Simulation summary

crystal; symmetry; method; Λ_50 (r2SCAN+U phonon BTE, 300 K) [nm]; four-phonon contribution to the total scattering rate of heat-carrying phonons at 300 K (BTE, r2SCAN+U) [%]; κ_L/κ_L,bulk for 50 nm grains at 300 K (r2SCAN+U) [%]
wolframite-type MnMoO4; -; r²SCAN+U; 11.5; 6.0; 73.2
Cr1 F1 O1; Pmn21; r²SCAN+U; 41.0; 5.0; 51.9